DFT results

r²SCAN+rVV10 gives spinel Lu2CdSe4 a constant-volume heat capacity at 50 K of 72.8 J/(mol K), a constant-volume heat capacity at 100 K of 130.9 J/(mol K), a constant-volume heat capacity at 200 K of 161.7 J/(mol K), a constant-volume heat capacity at 298 K of 168.7 J/(mol K), a constant-volume heat capacity at 600 K of 172.9 J/(mol K) and a constant-volume heat capacity at 1000 K of 174.3 J/(mol K).
r²SCAN predicts that GdHg3 [P63/mmc] has an E_above_hull of 0.0 meV per atom, a cohesive energy Ec of 1.76 eV atom⁻¹, a density of states at the Fermi level of 0.48 per eV per atom, an unrenormalized Sommerfeld coefficient γ0 of 4.56 mJ/(mol K²), a density of 13.23 g/cm^3 and an E_form (SOC) of -0.467 eV atom⁻¹.
r²SCAN gives Ba3Al2N4 [Pnna] a constant-volume heat capacity at 50 K of 50.4 J/(mol K), a constant-volume heat capacity at 100 K of 91.8 J/(mol K), a constant-volume heat capacity at 200 K of 147.6 J/(mol K), a constant-volume heat capacity at 298 K of 178.2 J/(mol K), a constant-volume heat capacity at 600 K of 210.6 J/(mol K) and a constant-volume heat capacity at 1000 K of 218.7 J/(mol K).
PBEsol predicts that CaSrSb [I4/mmm] has a lowest zone-center optical phonon frequency (negative if imaginary) of 67.09 1/cm, a heat capacity at 300 K under constant pressure of 75.36 J/(mol K) and a S(298.15 K) of 132.30 J/(mol K).
PBEsol+DMFT gives Ruddlesden–Popper Sr3V2O7 [I4/mmm] a linear specific heat coefficient γ of 18.76 mJ/(mol K²).
r²SCAN gives AgCu2O4 [No. 88] an E_above_hull of 59 meV per atom, a cohesive energy Ec of 3.60 eV atom⁻¹, a density of states at the Fermi level of 0.44 per eV per atom, an unrenormalized Sommerfeld coefficient γ0 of 7.21 mJ/(mol K²) and a density of 6.59 g/cm^3.
r²SCAN predicts that KGdPdO3 [No. 12] has a constant-volume heat capacity at 50 K of 28.8 J/(mol K), a constant-volume heat capacity at 100 K of 68.4 J/(mol K), a constant-volume heat capacity at 200 K of 109.2 J/(mol K), a constant-volume heat capacity at 298 K of 126.6 J/(mol K), a constant-volume heat capacity at 600 K of 142.8 J/(mol K) and a constant-volume heat capacity at 1000 K of 147.0 J/(mol K).
r²SCAN gives VCoB3 [No. 63] an E_above_hull of 0.0 meV per atom, a cohesive energy Ec of 6.19 eV atom⁻¹, a density of states at the Fermi level of 0.34 per eV per atom, an unrenormalized Sommerfeld coefficient γ0 of 4.00 mJ/(mol K²) and a density of 6.14 g/cm^3.
PBEsol+DMFT gives ZrTiPd [No. 107] a linear specific heat coefficient γ of 7.116 mJ/(mol K²).
r²SCAN predicts that VFe4 [No. 84] has an E_above_hull of 6 meV per atom, a cohesive energy Ec of 4.76 eV atom⁻¹, a density of states at the Fermi level of 0.37 per eV per atom, an unrenormalized Sommerfeld coefficient γ0 of 4.40 mJ/(mol K²) and a density of 7.65 g/cm^3.
PBEsol+DMFT predicts that Nb2CrMn [No. 225] has a linear specific heat coefficient γ of 9.712 mJ/(mol K²).
r²SCAN predicts that MgCu4 [I4/m] has an E_above_hull of 53 meV per atom, a cohesive energy Ec of 3.48 eV atom⁻¹, a density of states at the Fermi level of 0.29 per eV per atom, an unrenormalized Sommerfeld coefficient γ0 of 3.40 mJ/(mol K²) and a density of 7.33 g/cm^3.
As measured, CuGaSe2 (I-42d) has a cohesive energy of 3.456 eV per atom (heat of atomization). As measured, CuGaSe2 (chalcopyrite, I-42d) has a density of 5.56 g/cm³. r²SCAN predicts that CuGaSe2 [No. 156] has an E_above_hull of 92 meV per atom, a cohesive energy Ec of 3.43 eV atom⁻¹, a density of states at the Fermi level of 0.14 per eV per atom, an unrenormalized Sommerfeld coefficient γ0 of 1.32 mJ/(mol K²) and a density of 5.47 g/cm^3.
PBEsol predicts that ScPtAs [No. 216] has a lowest zone-center optical phonon frequency (negative if imaginary) of 159.2 1/cm, a coefficient of linear expansion at 300 K averaged over the three principal axes of 9.110 ppm/°C, a Grüneisen parameter at 300 K of 1.745, a heat capacity at 300 K under constant pressure of 71.16 J/(mol K) and a S(298.15 K) of 99.87 J/(mol K).
r²SCAN predicts that BaSrIn2Ge2 [P-3m1] has an E_above_hull of 41 meV per atom, a cohesive energy Ec of 3.32 eV atom⁻¹, a density of states at the Fermi level of 0.39 per eV per atom, an unrenormalized Sommerfeld coefficient γ0 of 5.46 mJ/(mol K²) and a density of 5.50 g/cm^3.
r²SCAN predicts that Mg3Ag12Al [No. 123] has an E_above_hull of 15 meV per atom, a cohesive energy Ec of 2.80 eV atom⁻¹, a density of states at the Fermi level of 0.27 per eV per atom, an unrenormalized Sommerfeld coefficient γ0 of 10.2 mJ/(mol K²) and a density of 8.38 g/cm^3.